Simulation summary

[r²SCAN+rVV10] Cs1 Ni1 Pa1 Te3 (space group #11): centroid of the occupied Pa 5f PDOS (EF = 0) = -1.65 eV, electron occupation of the 5s subshell per tellurium atom = 1.7, centroid of the occupied Te 5s PDOS (EF = 0) = -11.47 eV, electron occupation of the 5p subshell per tellurium atom = 4.4, centroid of the occupied Te 5p PDOS (EF = 0) = -3.07 eV
[r²SCAN+rVV10] Ag1 Sb1 Se4 Sn2 (space group #10): centroid of the occupied Sb 5s PDOS (EF = 0) = -9.09 eV, electron occupation of the 5p subshell per antimony atom = 2.5, electron occupation of the 4p subshell per selenium atom = 4.5, centroid of the occupied Se 4p PDOS (EF = 0) = -3.49 eV
[r²SCAN+rVV10] Bi1 Cs1 Cu1 Te3 (space group #11): centroid of the occupied Cu 3d PDOS (EF = 0) = -2.44 eV, electron occupation of the 5s subshell per tellurium atom = 1.8, centroid of the occupied Te 5s PDOS (EF = 0) = -10.52 eV, electron occupation of the 5p subshell per tellurium atom = 4.6, centroid of the occupied Te 5p PDOS (EF = 0) = -1.93 eV
[r2SCAN] Np3ZrP4 (space group Cmmm): centroid of the occupied P 3p PDOS (EF = 0) = -3.04 eV
[r2SCAN] As3 P1 S4 Y8 (space group #166): centroid of the occupied P 3p PDOS (EF = 0) = -3.43 eV, electron occupation of the 3p subshell per sulfur atom = 4.7, centroid of the occupied S 3p PDOS (EF = 0) = -5.27 eV
[r²SCAN+rVV10] Rb2U2VSe6 (space group C2/m): centroid of the occupied V 3d PDOS (EF = 0) = -1.46 eV, electron occupation of the 4p subshell per selenium atom = 4.6, centroid of the occupied Se 4p PDOS (EF = 0) = -2.98 eV
[r²SCAN+rVV10] ordered HgSn0.5Ge0.5As2 (space group #82): centroid of the occupied Ge 4s PDOS (EF = 0) = -9.83 eV, electron occupation of the 4p subshell per germanium atom = 2.4, electron occupation of the 4s subshell per arsenic atom = 1.7, centroid of the occupied As 4s PDOS (EF = 0) = -11.14 eV, electron occupation of the 4p subshell per arsenic atom = 3.9, centroid of the occupied As 4p PDOS (EF = 0) = -3.17 eV
[r²SCAN+rVV10] As1 Bi2 S1 (space group #166): centroid of the occupied As 4p PDOS (EF = 0) = -3.32 eV, electron occupation of the 3p subshell per sulfur atom = 4.6, centroid of the occupied S 3p PDOS (EF = 0) = -3.89 eV